crystal & symmetry & theory & result \\
\hline
PtPbBi & No. 69 & r²SCAN+rVV10 & volume of the conventional unit cell (Z = 8) 573.1 Å³ \\
Mg$_4$SnSiO$_8$ & No. 10 & GGA-PBEsol & volume of the conventional unit cell 140.8 Å³; number of formula units Z 1 \\
Fe$_3$As & No. 223 & SOGGA & unit cell volume (Z = 2) 92.30 Å³ \\
YCoSi$_2$ & No. 63 & r²SCAN & conventional cell volume 257.6 Å³; number of formula units Z 4 \\
In$_2$AsN & No. 123 & SevenNet-0 (machine-learned potential) & unit cell volume (Z = 1) 80.06 Å³ \\
InGaTe$_2$ & No. 8 & r²SCAN & volume of the unit cell (24 atoms) 830.4 Å³ \\
C$_{10}$H$_9$ClN$_2$O & No. 2 & r²SCAN+rVV10 & cell volume 442.5 Å³; number of atoms in the cell 46 \\
B4 MgO & - & r²SCAN & cell volume (4 atoms) 47.14 Å³; volume per atom 11.79 Å³ \\
Cd5ZnSeS3Te2 & Cm & Stillinger-Weber (force field) & cell volume 654.6 Å³; number of formula units Z 2 \\
SbO(AsO$_4$) & No. 15 & r²SCAN+rVV10 & unit-cell volume (28 atoms) 369.9 Å³ \\
Sn$_3$Ge$_3$Si$_2$ & No. 156 & LDA & conventional cell volume 201.3 Å³; number of formula units Z 1 \\
KV3O8 & P21/m & PBE+U & unit cell volume (Z = 2) 356.9 Å³ \\
SiO$_2$ & No. 182 & GGA-PBEsol & unit cell volume (Z = 4) 190.7 Å³ \\
CaAg$_2$La & No. 225 & HISS & unit-cell volume 438.5 Å³; number of atoms in the cell 16; volume per atom 27.41 Å³ \\
V$_4$CrMo$_3$ & No. 69 & HISS & volume of the conventional unit cell (Z = 4) 436.3 Å³ \\
SrNi4O8 & R-3m & r²SCANh & volume of the conventional unit cell (hexagonal axes, Z = 3) 491.8 Å³; volume per atom 12.61 Å³ \\
VAu$_2$N & No. 12 & r²SCAN & cell volume (Z = 24) 1296 Å³ \\
Mn$_2$ZnAl & No. 123 & PET-OMat-S (machine-learned potential) & conventional cell volume 53.43 Å³; number of atoms in the cell 4 \\
pyrite-type MgTe$_2$ & No. 205 & r²SCAN & unit cell volume 355.6 Å³; number of atoms in the cell 12 \\
AuAs & P-3m1 & rMS-RPBEl & conventional cell volume 85.50 Å³; number of atoms in the cell 4 \\
SrPd$_2$As$_2$ & No. 139 & r²SCAN & volume of the unit cell 198.8 Å³; number of atoms in the cell 10; volume per atom 19.88 Å³ \\
HfWN$_2$ & No. 187 & MACE-MPA-0 (machine-learned potential) & unit cell volume (4 atoms) 43.37 Å³; volume per atom 10.84 Å³ \\
Ga$_4$SbAs$_3$ & No. 215 & PET-OMat-S+D3(BJ) (machine-learned potential) & unit-cell volume 195.1 Å³; number of formula units Z 1 \\
LaRuNiP$_2$ & No. 119 & r²SCAN-L & unit cell volume 171.5 Å³; number of atoms in the cell 10 \\